- orthorhombic Zr-Os compound Zr3Os (I222): DFT-r2SCAN K0 126 GPa